Simulation summary

## alpha-PbO2-type CaCl2
diffusion Monte Carlo on cohesion (with LDA's fixed nodes) results
cohesive energy by diffusion Monte Carlo: 4.30 eV per atom
experiment: CaCl2 (Pnnm): cohesive energy 290.8 kcal/mol (standard atomization enthalpy)